Calculated properties

r2SCAN with HSE06 band edges predicts that Cl on F's site in CaF2 (Pnma) (site 4c at 0.48 0.25 0.84) (remark: further charges may be stable) has a unpaired electrons (charge +3) of 1, a unpaired electrons (charge +2) of 0.00, a unpaired electrons (charge +1) of 1 and a unpaired electrons (charge 0) of 0.00.
r2SCAN with HSE06 band edges predicts that an oxygen vacancy defect in orthorhombic perovskite lanthanum indate (site 4c at 0.46 0.25 0.61) (remark: further charges may be stable) has a unpaired electrons (charge +2) of 0.00, a unpaired electrons (charge +1) of 1 and a unpaired electrons (charge 0) of 0.00.
r2SCAN with HSE06 band edges predicts that Ti on Ta's site in Ag2Ta4O11 (R-3c) (site 18e at 0.36 0 0.25) (remark: further charges may be stable) has a unpaired electrons (charge 0) of 1 and a unpaired electrons (charge -1) of 0.00.
r2SCAN with HSE06 band edges predicts that Sb on Ge's site in MgGeP2 (I-42d) has a unpaired electrons (charge +1) of 0.00, a unpaired electrons (charge 0) of 1 and a unpaired electrons (charge -1) of 0.00.